Al5C3N (P63mc), C on Al's site, site 2b at 1/3 2/3 0.08, in the growth that favours it most by r2SCAN with HSE06 band edges (remark: further charges may be stable) -> E$_{form}$ at the VBM (q = +1) 1.84 eV, E$_{form}$ at the VBM (q = 0) 3.44 eV
AgIn$_{2}$AsS$_{2}$ (I$\bar{4}$m2), Mg dopant on an In site (Mg$_{In}$), under the most favorable growth conditions for the defect by r2SCAN+rVV10 with HSE06 band edges -> E$_{form}$ at the VBM (q = 0) 1.69 eV, E$_{form}$ at the VBM (q = -1) 1.75 eV